Task: estimate the DFT-r2SCAN result for ordered Na₀.₅Li₀.₅ZnF₃ (C2/c).
Answer: electron effective mass in a direction tilted 2 degrees from the c axis 0.64 m_0 and conduction-band effective mass normal to that direction 0.69 m_0

Q: What does DFT-r2SCAN give for LaSF (P4/nmm)?
A: The conduction-band effective mass parallel to the ab plane is 0.39 m_0 and the electron mass parallel to the c-axis is 1.1 m_0.

Q: What does DFT-r2SCAN give for Cs₂Rb₃OsO₆ (C2/m)?
A: The electron effective mass along [101] is 1.3 m_0, the electron mass parallel to the b-axis is 4.5 m_0 and the conduction-band effective mass at 5° from [101̄] is 14 m_0.

Task: estimate the r2SCAN+rVV10 result for Cs₂Ac₂PaS₆ (C2/m).
Answer: conduction-band effective mass 19° off the bc-plane normal 1.8 m_0, electron mass parallel to the b-axis 3.1 m_0 and electron effective mass in a direction tilted 19 degrees from the c axis 3.6 m_0

Task: estimate the r2SCAN+rVV10 result for TlCaSbI₆ (P312).
Answer: conduction-band effective mass parallel to the ab plane 0.93 m_0 and electron mass parallel to the c-axis 0.47 m_0

Task: estimate the r2SCAN+rVV10 result for C6H14Cl6N2Pt (R-3m).
Answer: conduction-band effective mass parallel to the ab plane 5.7 m_0 and electron mass parallel to the c-axis 17 m_0

Q: What does DFT-r2SCAN give for Hf₁₅SiO₃₂ (P1)?
A: The electron effective mass at 8° from the normal to the ab plane is 1.6 m_0, the conduction-band effective mass at 8° from [11̄0] is 3.2 m_0 and the conduction-band effective mass at 11° from [110] is 6.7 m_0.

Task: estimate the r2SCAN+U result for Mn₂Fe₃W(PO₄)₆ (R3).
Answer: conduction-band effective mass parallel to the ab plane 24 m_0 and electron mass parallel to the c-axis 15 m_0

Task: estimate the r2SCAN+U result for Ti₁₅VO₂₄ (P1).
Answer: me* at 4° from a 7.8 m_0 and conduction-band effective mass at 4° from [011̄] 29 m_0

Task: estimate the DFT-r2SCAN result for Zn2PdF8 (C2/m).
Answer: electron effective mass perpendicular to the bc plane 2.0 m_0, electron mass parallel to the b-axis 4.0 m_0 and electron mass parallel to the c-axis 40 m_0

Task: estimate the r2SCAN+rVV10 result for C₁₄H₉LaN₂O₁₀ (P1̄).
Answer: me* at 8° from a 3.0 m_0, conduction-band effective mass at 19° from [11̄1̄] 12 m_0 and conduction-band effective mass at 11° from [011̄] 24 m_0

Q: What does DFT-r2SCAN give for SmCrS3 (Pnma)?
A: The electron mass parallel to the b-axis is 0.35 m_0, the me* along a is 0.57 m_0 and the electron mass parallel to the c-axis is 0.82 m_0.